Simulation summary

crystal & space group & theory & result \\
\hline
AlGa2P2Sb & No. 119 & HSE06@PBE & calculated bandgap energy 1.2 eV \\
Zn6Ge3Se5S7 & P2221 & an independent-particle absorption spectrum (r2SCAN, shifted to HSE06's gap) & 589 nm birefringence 0.017; index of refraction at 589 nm 2.70; calculated optical absorption edge minus bandgap 0.12 eV \\